r2SCAN run on BaNiPdSb2 in I-4m2 finished: energy of formation = -0.7 eV/atom
r2SCAN+rVV10 run on RbLa2CuSe4 in Cmcm finished: electron density of states mass = 0.93 m_e, effective density of conduction states at 300 K = 2.2e+19 per cm³, distance to the next conduction band = 0.00 eV, hole mass = 1.7 m_e, hole density of states mass = 2.2 m_e, effective density of valence states at 300 K = 8e+19 per cm³
r2SCAN run on V7Sn in I4/mmm finished: energy of formation = -0.1 eV/atom
r2SCAN+U with independent particles and r2SCAN+U's gap, where absorption reaches 1 per μm run on Mn5O8 in C2/m finished: photon energy at which absorption reaches 1 per μm = 1.59 eV
r2SCAN with HSE06 band edges run on Zr5Ti7O24 in Pc, titanium on the zirconium site, 2a site (0, 0.08, 0), most favorable growth conditions for the defect (remark: Its formation energy is below zero at every Fermi level, so either the crystal takes up this defect in bulk, or a competing phase that would limit it isn't listed) finished: formation energy with Fermi level at valence band top (charge +2) = -1.81 eV
PET-MAD-S 1.6 (machine-learned potential) run on Mg6CdO7 in R-3m (remark: without LO-TO splitting) finished: top optical phonon = 676 cm-1
r2SCAN+rVV10 run on 1L-GeSe in contact with Pt(100) (remark: the sheet didn't stay whole) finished: unrelaxed work of separation = 2.69 J/m², work function of the contact = 5.83 eV, change of vacuum level on adding the sheet = -1.58 eV
HSE06 run on BaRuAs in P4/nmm, same cell size and shape as BaRuP finished: lowest optical phonon at the zone centre (negative if imaginary) = 63.54 cm⁻¹
r2SCAN+D3(BJ) run on Na2TeI6 in P-31m finished: energy of formation = -1.0 eV/atom
MACE-MPA-0 (machine-learned potential) run on CdHg2In3Sb3O3 in Cm finished: shear modulus (Hill average) = 9.37 GPa, Young's modulus (Hill average) = 24.76 GPa, Poisson's ratio (Hill average) = 0.322, longitudinal speed of sound in a polycrystal = 2.470 km/s, transverse speed of sound in a polycrystal = 1.267 km/s, elastic Debye temperature = 135.7 K
r2SCAN run on SrVO3Cl in Pnma finished: field gradient Vzz (Sr) = -3.37 ×10²¹ V/m², field gradient's asymmetry (Sr) = 0.27, quadrupole coupling size (Sr) = 24.8 MHz, highest NQR line (Sr) = 4.12 MHz, field gradient Vzz (V) = 1.85 ×10²¹ V/m², field gradient's asymmetry (V) = 0.74
r2SCAN+U run on Mn5(SO3)2(SO4)(OH)4·2H2O in P2_1/m finished: energy above hull = 31 meV/atom, density = 3.04 g/cm³
PBEsol run on Al2Ge3 in Fmmm finished: volume = 17 Å³/atom
r2SCAN run on BaMgAl3 in I-4m2 finished: nearest neighbours (Al–Al) = 2.69 Å, nearest neighbours (Mg–Al) = 2.81 Å, nearest neighbours (Ba–Al) = 3.54 Å
HSE06 run on Cd2HgBe2S5 in R3m (remark: without LO-TO splitting) finished: top optical phonon = 643 cm-1
r2SCAN+U+rVV10 run on Fe2GaCl8 in Cm (remark: Some of its fitted couplings may be false, so none of these values can be relied on) finished: Curie Weiss temperature = 8.5 K